Computed values

HSE06 with spin–orbit coupling run on WSeS (P-3m1) finished: ratio of a-axis electrical conductivity to relaxation time at 900 K without doping = 0.0031 ×10¹⁸ per Ω m s, intrinsic c-axis conductivity normalised by the relaxation time τ at 900 K = 0.0016 ×10¹⁸ per Ω m s
OFR2 run on MnPd6Zr (P4/mmm), lattice fixed to that of TaMnPd6 finished: computed bandgap = 0.00 eV